Computed values

TlGeI$_3$ (space group R3m, No. 160) was studied in DFT-LDA, where its volume of the unit cell (hexagonal axes) equals 564.5 Å³ and its number of atoms in the cell equals 15.

KCuIn (space group F$\bar{4}$3m, No. 216) was studied in SevenNet-0 (machine-learned potential), where its volume of the unit cell (Z = 4) equals 356.1 Å³.

Within DFT (r2SCAN), ScCoSi (space group Pnma, No. 62) is found to have a unit cell volume (12 atoms) of 174.1 Å³ and a volume per atom of 14.51 Å³.

RaCo$_2$(AsO$_4$)$_2$ (space group R$\bar{3}$, No. 148) was studied in r2SCAN+U, where its volume of the conventional unit cell (hexagonal axes) equals 531.2 Å³ and its number of atoms in the cell equals 39.

Within DFT (r2SCAN), CaMg$_4$Rh (space group Pmma, No. 51) is found to have a volume of the conventional unit cell of 276.1 Å³, a number of formula units Z of 2 and a volume per atom of 23.01 Å³.

Na2Zn2TeO6 (space group C2221) was studied in DFT (r2SCAN), where its volume of the unit cell (44 atoms) equals 533.7 Å³.

Within SevenNet-0+D3(BJ) (machine-learned potential), SrHfNb$_2$O$_8$ (space group Cm, No. 8) is found to have a unit cell volume of 331.5 Å³ and a number of formula units Z of 2.

Within DFT (r2SCAN), Hf$_4$TiN$_4$ (space group I4/m, No. 87) is found to have a cell volume V (Z = 2) of 223.7 Å³.

Within DFT (PBEsol), Sn$_3$Ge$_3$Se$_5$Te (space group P4mm, No. 99) is found to have a unit cell volume of 299.7 Å³, a number of formula units Z of 1 and a volume per atom of 24.97 Å³.

Within r2SCAN+U, MnOF2 (space group I4/mcm) is found to have a cell volume V (Z = 4) of 205.9 Å³.

Within vdW-DF-C09, Ga$_5$As$_4$Sb (space group R3m, No. 160) is found to have a cell volume (hexagonal axes) of 736.8 Å³ and a number of formula units Z of 3.

Mg$_2$GeO$_4$ (space group I$\bar{4}$2d, No. 122) was studied in DFT (r2SCAN), where its conventional cell volume equals 338.0 Å³ and its number of formula units Z equals 4.

L10 VIr was studied in rMS-RPBEl, where its unit cell volume equals 27.18 Å³ and its number of formula units Z equals 1.

Within hybrid DFT (HSE06), Ba2MnWO6 (space group I4/mmm) (remark: not the ground state) is found to have a cell volume V of 276.0 Å³ and a number of formula units Z of 2.

Within DFT (r2SCAN), Rb2InCuCl6 (space group Fm-3m) is found to have a unit-cell volume of 1029 Å³ and a number of atoms in the cell of 40.

Pt2Ag (space group P-3m1) was studied in DFT-LDA, where its unit-cell volume equals 45.36 Å³ and its number of formula units Z equals 1.